Calculated properties

formula	space group	system	theory	remark	result	measured
V2SnSrO8	C2/c	F incorporated on the O sublattice (F_O), Wyck. 8f, x/a = 0.04, y/b = 0.28, z/c = 0.09	hybrid DFT (HSE06)	-	(+/0) CTL above the VBM 2.94 eV; (+/0) CTL below the CBM 1.91 eV	-
monoclinic barium bismuthate	C2/m	-	DFT (r2SCAN)	-	crystallographic density D_x 7.90 g/cm3; decomposition energy ΔE_d (compound minus competing phases) -21 meV atom⁻¹; energy of cohesion 4.56 eV/atom	BaBiO3 (orthorhombic): density 7.88 g/cm³
Cs3BaPb2PoC2O6F3	P3m1	-	DFT (r2SCAN)	-	crystallographic density D_x 5.52 g/cm3; decomposition energy ΔE_d (compound minus competing phases) 22 meV atom⁻¹; energy of cohesion 4.67 eV/atom	-
ZnAg4Ba5	P4/mmm	-	DFT (r2SCAN)	-	interband contribution to ε_2 at 0.5 eV 27; interband contribution to ε_2 at 0.75 eV 8.3; interband contribution to ε_2 at 1 eV 5.8; interband contribution to ε_2 at 1.25 eV 8.8; interband contribution to ε_2 at 1.5 eV 8.0; interband contribution to ε_2 at 2 eV 4.9	-
InYLuSbO7	Imma	-	DFT (r2SCAN)	-	formation energy per atom -2.73 eV/atom	-
Mn4O7F	Pc	-	hybrid DFT (HSE06)	-	maximum absolute site-projected moment within Mn spheres 3.24 μ_B	-
olivine-type TbNaGeO4	-	-	hybrid DFT (HSE06)	4f levels left out	calculated minimum direct energy gap 5.61 eV	-
V4TaZr	F-43m	-	DFT (r2SCAN)	-	crystallographic density D_x 8.39 g/cm3	-
Sn3BaS4	Pm	-	r2SCAN+rVV10	-	shear modulus 22.6 GPa; elastic modulus 57.0 GPa; ν 0.26; crystallographic density D_x 4.89 g/cm3; bulk modulus 38.4 GPa; universal elastic anisotropy (A_U) 1.2	-
Sn2CdZnP3As	P1	-	hybrid DFT (HSE06)	-	calculated smallest valence-to-conduction band gap at the same k-point 1.158 eV	-
Ga5NP3As	R3m	-	hybrid DFT (HSE06)	doubtful: it includes the strain energy of another functional's geometry	formation energy per atom -0.32 eV/atom	-
zinc chromite	Fd-3m	-	r2SCAN+U	-	site-resolved spin magnetic moment of Cr 2.44 μ_B	-
PdMnAgO4	Imma	temperature: 300 K	r2SCAN+U	-	median mean free path of heat-carrying phonons 13 nm; median phonon group velocity (heat-carrying modes) 2.3 km s⁻¹; median lifetime of the phonons responsible for heat conduction 6.4 ps	-
Cu2Na3O4	P2_1/c	-	DFT (r2SCAN)	-	ΔE_hull 0.0 meV atom⁻¹; energy of cohesion 3.71 eV/atom; crystallographic density D_x 3.66 g/cm3	-
rocksalt lead(II) telluride	-	-	r2SCAN+rVV10 and r2SCAN	-	Fröhlich coupling constant α for electrons 0.470; electron polaron binding energy E_p 7.0 meV; electron-polaron mass m_pol 0.16 m_0; hole Fröhlich coupling constant 0.430; E_b (hole polaron) 6.4 meV; effective mass of the hole polaron 0.12 m_0	-
CaK2AtO6	Fm-3m	-	DFT (r2SCAN)	-	d_NN(At–O) 1.98 angstrom; d_NN(Ca–O) 2.29 angstrom; d_NN(K–O) 3.02 angstrom	-
Rb2S	Pnma	-	r2SCAN+rVV10	-	elastic stiffness constant C11 22.2 GPa; elastic stiffness constant C12 13.3 GPa; elastic stiffness constant C13 13.4 GPa; elastic stiffness constant C22 30.7 GPa; elastic stiffness constant C23 16.2 GPa; elastic stiffness constant C33 35.4 GPa	-
CdCrO4	Cmcm	holes	HSE06 with spin–orbit coupling	-	max. power factor/τ (Seebeck magnitude ≥ 100 μV/K, T = 300 K) 4.7 ×10¹⁰ W/(m K² s)	-
MnTi3	Immm	-	DFT (r2SCAN)	-	number of 3d electrons per titanium atom in filled states 2.9; occupied Ti 3d band center relative to the Fermi level -1.55 eV; number of 3d electrons per manganese atom in filled states 6.1; occupied Mn 3d band center relative to the Fermi level -1.47 eV	-
MgSn(AsO4)2	C2/m	-	DFT (r2SCAN)	-	elastic stiffness constant C46 6.0 GPa	-
Bi2Ba3TeO9	P-3c1	-	DFT (r2SCAN)	-	static dielectric constant ε_0 33.9	-
scandium monoxide	P6_3/mmc	-	DFT (r2SCAN)	-	interband contribution to ε_2 at 3 eV 11; interband contribution to ε_2 at 5 eV 1.5	-
LuN	Fm-3m	-	DFT (r2SCAN)	-	one-dimensional rms displacement of Lu atoms at 298 K 0.055 angstrom; one-dimensional rms displacement of N atoms at 298 K 0.064 angstrom	-
Ru6Zr2B	Fm-3m	-	DFT (r2SCAN)	metallic, and in good metals electrons carry most of the heat	bulk/shear modulus ratio 2.37; longitudinal wave velocity 6.16 km s⁻¹; transverse speed of sound 3.20 km s⁻¹; Debye velocity 3.58 km s⁻¹; θ_D 439 K; minimum lattice thermal conductivity 1.2 W/(m·K)	-
AuSc5Sb2	Pbam	-	DFT (r2SCAN)	-	plasma frequency 1.86 eV; Fermi-surface rms average of v_F 2.06 ×10⁵ m/s; interconnect figure of merit ρλ 32.4 ×10⁻¹⁶ Ω m²; minimum plasma frequency 1.62 eV; Drude plasma energy (maximum over directions) 2.21 eV; ρ_0λ along the best axis 24.9 ×10⁻¹⁶ Ω m²	-
L11 CoPt	R-3m	-	DFT (r2SCAN)	-	volume-normalized absorption cross section of a small nanosphere in water (400–700 nm) 12 μm²/μm³; volume-normalized absorption cross section of a small nanosphere in water (700–1350 nm) 3.3 μm²/μm³	-
AuNaF2	R-3m	-	DFT (r2SCAN)	-	K_0 47 GPa	-
Bi2PtPd	P-3m1	-	r2SCAN+rVV10	-	shear modulus 29 GPa; elastic modulus 81 GPa	-
Cu4Al3	R-3	-	DFT (r2SCAN)	-	formation energy per atom -0.21 eV/atom	-
Cd2Ge2AsP3	C2	-	DFT (r2SCAN)	-	electric field gradient V_zz at As -18.1 ×10²¹ V/m²; EFG asymmetry (As) 0.73; absolute value of eQV_zz/h at the arsenic nucleus 136 MHz; highest nuclear quadrupole resonance frequency of arsenic 73.7 MHz	-
Y2O2(SO4)	C2/c	-	DFT (r2SCAN)	-	K_0 132 GPa	-
ZnRuBa2N	P4/mmm	-	GAM	-	formation energy per atom 0.03 eV/atom	-